{"formula": "BaHgGeS4", "sg": "Ama2", "xc": "r2SCAN+rVV10", "energy above hull [meV/atom]": 0.0, "cohesive energy [eV/atom]": 3.81, "density [g/cm³]": 4.83, "formation energy with spin-orbit coupling [eV/atom]": -1.046}
{"formula": "monoclinic C2I4O2Pt2", "sg": "C2/c, monoclinic", "case": "biaxial ε_∥ = +0.8%, (010) plane", "xc": "r2SCAN+D3(BJ)", "lattice constant a [Å]": 10.75, "lattice constant b [Å]": 8.885, "lattice constant c [Å]": 13.13, "density [g/cm³]": 5.444, "mean distance to the nearest neighbour [Å]": 1.879, "shortest distance from O to its first shell of neighbours [Å]": 1.137}
{"formula": "Ga5P3Se2S", "sg": "Pmm2", "case": "at 600 K", "xc": "DFT-r2SCAN", "median free path (heat carriers) [nm]": 73, "median speed (heat carriers) [km/s]": 2.4, "median lifetime (heat carriers) [ps]": 29}
{"formula": "monoclinic Ca3Zn4Ga2", "sg": "C2/m, monoclinic", "xc": "DFT-r2SCAN", "width of hyperbolic range [eV]": 0.00, "mean interband ε2 from 800 to 2500 nm": 40}
{"formula": "cubic CeCu6O8Br", "sg": "Fm-3m, cubic", "xc": "DFT-HSE06", "calculated band gap [eV]": 0.00}
{"formula": "tetragonal ordered InAs0.5P0.5", "sg": "P-4m2, tetragonal", "xc": "r2SCAN+rVV10", "electrons per atom (filled shells, In 5s)": 1.0, "band centre from the valence band top (filled shells, In 5s) [eV]": -5.97, "electrons per atom (filled shells, In 5p)": 1.7, "electrons per atom (filled shells, As 4s)": 1.5, "band centre from the valence band top (filled shells, As 4s) [eV]": -10.56, "electrons per atom (filled shells, As 4p)": 3.8}
{"formula": "β-PtI2", "xc": "r2SCAN+rVV10 shifted to the HSE06 gap", "refractive index at long wavelengths": 2.97, "electronic permittivity": 8.82, "refractive index at 589 nm": 3.98, "birefringence at long wavelengths": 0.232, "birefringence at 589 nm": 1.080, "onset of direct absorption at 1 per μm [eV]": 2.06}
{"formula": "thortveitite (Sc2Si2O7)", "sg": "C2/m, monoclinic", "case": "at a pressure of 10 GPa", "xc": "WC", "calculated band gap [eV]": 4.53}
{"formula": "orthorhombic PbPa2F11", "sg": "Ibam, orthorhombic", "xc": "DFT-r2SCAN", "states at the Fermi level per eV per atom of its element (Pb 6s)": 0.00, "states at the Fermi level per eV per atom of its element (Pb 6p)": 0.001, "states at the Fermi level per eV per atom of its element (Pa 6d)": 0.016, "states at the Fermi level per eV per atom of its element (Pa 5f)": 3.79, "states at the Fermi level per eV per atom of its element (F 2p)": 0.013}
{"formula": "C16H15ClN2OS", "sg": "P-1", "xc": "r2SCAN+rVV10", "distance to the next valence band [eV]": 0.17}
{"formula": "monoclinic SbAs", "sg": "C2/m, monoclinic", "xc": "r2SCAN+rVV10", "nearest neighbours (As–As) [Å]": 2.45, "nearest neighbours (Sb–As) [Å]": 2.69}
{"formula": "NbFeRhGa", "sg": "F-43m", "xc": "DFT-r2SCAN", "volume [Å³ per atom]": 14.2}
{"formula": "Pb16Ti15VO48", "sg": "I4/mmm", "xc": "r2SCANh", "density [g/cm³]": 8.32, "energy above competing phases [meV/atom]": 34}
{"formula": "rhombohedral ordered Sc0.4Ga0.2Al0.4N", "sg": "R3m, rhombohedral", "xc": "SevenNet-0+D3(BJ) (machine-learned potential)", "bulk modulus [GPa]": 239}
{"formula": "Fm-3m ZrN(100) on Fm-3m TaC(100)", "xc": "r2SCAN+rVV10", "work of separation [J/m²]": 3.65, "shortest distance across [Å]": 2.24, "contact potential [eV]": -1.54}
{"formula": "Sr2YbNbO6", "sg": "P21/c", "xc": "DFT (LDA)", "magnetic moment [μB per atom]": 0.10}
{"formula": "trigonal Cs2CmBr6", "sg": "P-3m1, trigonal", "xc": "r2SCAN+rVV10", "net moment [μB per formula unit]": 6, "magnetisation [T]": 0.22, "spin polarisation at Fermi level [%]": 100}
{"formula": "orthorhombic TiSn3O8", "sg": "Immm, orthorhombic", "case": "F_O, 8m position, fractional coordinates 0.24, 0, 0.19, growth conditions minimizing the defect's E_f", "xc": "r2SCAN with HSE06 band edges", "remark": "further charges may be stable", "formation energy with Fermi level at valence band top (charge +1) [eV]": -2.65, "formation energy with Fermi level at valence band top (charge 0) [eV]": 0.40}
{"formula": "Y2Pt3PdZn2", "sg": "P3m1", "xc": "DFT-PBEsol", "remark": "without LO-TO splitting", "highest zone-center phonon [cm⁻¹]": 199}
{"formula": "tetragonal La12Fe2In3", "sg": "I4/mmm, tetragonal", "xc": "DFT-r2SCAN", "nearest neighbours (Fe–Fe) [Å]": 2.38, "nearest neighbours (La–Fe) [Å]": 3.05, "nearest neighbours (La–In) [Å]": 3.36}
{"formula": "cubic BaCaAuAg", "sg": "F-43m, cubic", "xc": "PET-OMat-S (machine-learned potential)", "formation energy [eV per atom]": -0.48}
{"formula": "trigonal CdZnSnSb2Te", "sg": "P3m1, trigonal", "xc": "r2SCAN+rVV10", "density [g/cm³]": 5.69, "cohesive energy [eV/atom]": 2.57, "states at Fermi level [per eV per atom]": 0.153}
{"formula": "orthorhombic CaNiIn4", "sg": "Cmcm, orthorhombic", "xc": "DFT-r2SCAN", "plasma frequency [eV]": 5.05, "rms Fermi velocity [×10⁵ m/s]": 8.12, "resistivity times mean free path [×10⁻¹⁶ Ω m²]": 16.5, "lowest plasma frequency [eV]": 4.04, "highest plasma frequency [eV]": 5.93, "resistivity times mean free path along best axis [×10⁻¹⁶ Ω m²]": 12.5}
{"formula": "orthorhombic Ir3InB2", "sg": "Pmma, orthorhombic", "xc": "DFT-r2SCAN", "interband ε2 (3 eV)": 13, "interband ε2 (5 eV)": 12}
{"formula": "triclinic C20H14N2O2", "sg": "P-1, triclinic", "case": "F_O, 2i site, fractional coordinates 0.41, 0.47, 0.73, in equilibrium with the competing phases the host would decompose into", "xc": "r2SCAN+rVV10 with HSE06 band edges", "remark": "further charges may be stable", "formation energy with Fermi level at valence band top (charge 0) [eV]": 1.89}
{"formula": "PbF2", "sg": "Fm-3m", "xc": "PBE+D3", "elastic constant C33 [GPa]": 105, "elastic constant C44 [GPa]": 20.9, "elastic constant C66 [GPa]": 20.9, "experimental value": "C44 = 24.54 GPa (fluorite, single crystal)"}
{"formula": "monoclinic KNb13O33", "sg": "C2/m, monoclinic", "xc": "DFT-HSE06", "calculated least direct gap [eV]": 3.66, "calculated band gap with spin-orbit coupling [eV]": 3.22}
{"formula": "BaSr2AsN", "sg": "P4/mmm", "case": "holes", "xc": "HSE06 + SOC", "Seebeck coefficient at 900 K (doping 1e+18 per cm³) [μV/K]": -8, "Seebeck coefficient at 900 K (doping 1e+19 per cm³) [μV/K]": 362, "Seebeck coefficient at 900 K (doping 1e+20 per cm³) [μV/K]": 242, "Seebeck coefficient at 900 K (doping 1e+21 per cm³) [μV/K]": 114}
{"formula": "alpha-Cu3V2O8", "xc": "r2SCAN+rVV10", "shear modulus [GPa]": 37, "Young's modulus [GPa]": 97}
{"formula": "orthorhombic Co3BO6", "sg": "Pnma, orthorhombic", "xc": "DFT-r2SCAN", "largest atomic moment [μB]": 2.65, "magnetisation [T]": 0.00, "lead of parallel spins over the best other order [meV per magnetic atom]": -18}
{"formula": "trigonal MnBr2", "sg": "P-3m1, trigonal", "xc": "r2SCAN+U+rVV10", "mean Bader charge (Mn) [e]": 1.35, "mean Bader charge (Br) [e]": -0.68}
{"formula": "orthorhombic Al2RuO5", "sg": "Pnnm, orthorhombic", "xc": "DFT-r2SCAN", "volume [Å³ per atom]": 11.7}